First-principles data

Task: estimate the PBEsol result for HgBe4Se2Te3 in R3m.
Answer: conventional cell volume (hexagonal axes, Z = 3) 663.2 Å³